First-principles data

yttrium indium oxide Y4In2O (I4/mmm) by DFT-r2SCAN -> unit-cell volume (Z = 2) 352.8 Å³
hafnium platinum germanide HfPtGe (Pnma) by HISS+SOC -> unit-cell volume (12 atoms) 198.6 Å³